When the palladium bismuth antimonide Pd3BiSb (space group #12) is calculated with DFT (r2SCAN), the plasma energy is 4.50 eV, the square root of the mean-square Fermi velocity is 6.08 ×10⁵ m/s, the ρ·λ is 16.0 ×10⁻¹⁶ Ω m², the ħω_p,min is 4.05 eV, the max. plasma freq. is 5.16 eV and the best-axis ρλ is 13.2 ×10⁻¹⁶ Ω m².
When the vanadium chromium germanide V2CrGe (space group #131) is calculated with DFT (r2SCAN), the plasma energy is 2.13 eV, the square root of the mean-square Fermi velocity is 2.06 ×10⁵ m/s, the ρ·λ is 24.1 ×10⁻¹⁶ Ω m², the ħω_p,min is 2.12 eV, the max. plasma freq. is 2.16 eV and the best-axis ρλ is 23.0 ×10⁻¹⁶ Ω m².
When the Mn-Fe-Rh compound MnFe2Rh9 (space group #123) is calculated with DFT (r2SCAN), the plasma energy is 4.79 eV, the square root of the mean-square Fermi velocity is 3.59 ×10⁵ m/s, the ρ·λ is 8.70 ×10⁻¹⁶ Ω m², the ħω_p,min is 4.23 eV, the max. plasma freq. is 5.05 eV and the best-axis ρλ is 7.90 ×10⁻¹⁶ Ω m².
We ran DFT (r2SCAN) on the barium zirconium osmium oxide Ba3ZrOs2O9 (space group #194) and found that its plasma energy is 0.95 eV, its square root of the mean-square Fermi velocity is 0.97 ×10⁵ m/s, its ρ·λ is 63.3 ×10⁻¹⁶ Ω m², its ħω_p,min is 0.08 eV, its max. plasma freq. is 1.16 eV and its best-axis ρλ is 42.5 ×10⁻¹⁶ Ω m².
We ran DFT (r2SCAN) on the Ti-Mn-Ir compound Ti3MnIr2 (space group #123) and found that its plasma energy is 3.91 eV, its square root of the mean-square Fermi velocity is 3.30 ×10⁵ m/s, its ρ·λ is 11.7 ×10⁻¹⁶ Ω m², its ħω_p,min is 2.56 eV, its max. plasma freq. is 4.44 eV and its best-axis ρλ is 9.11 ×10⁻¹⁶ Ω m².
We ran DFT (r2SCAN) on the Y-Cu-In compound YCu2In5 (space group #71) and found that its plasma energy is 4.89 eV, its square root of the mean-square Fermi velocity is 8.59 ×10⁵ m/s, its ρ·λ is 18.5 ×10⁻¹⁶ Ω m², its ħω_p,min is 4.16 eV, its max. plasma freq. is 5.49 eV and its best-axis ρλ is 15.2 ×10⁻¹⁶ Ω m².
When the yttrium indium selenide Y6InSe5 (space group #12) is calculated with r²SCAN+rVV10, the plasma energy is 3.96 eV, the square root of the mean-square Fermi velocity is 6.38 ×10⁵ m/s, the ρ·λ is 20.7 ×10⁻¹⁶ Ω m², the ħω_p,min is 3.74 eV, the max. plasma freq. is 4.12 eV and the best-axis ρλ is 19.6 ×10⁻¹⁶ Ω m².
When the Hf-Ti-Mo-Rh compound HfTiMoRh (space group #99) is calculated with DFT (r2SCAN), the plasma energy is 4.45 eV, the square root of the mean-square Fermi velocity is 3.99 ×10⁵ m/s, the ρ·λ is 11.1 ×10⁻¹⁶ Ω m², the ħω_p,min is 4.07 eV, the max. plasma freq. is 4.63 eV and the best-axis ρλ is 10.1 ×10⁻¹⁶ Ω m².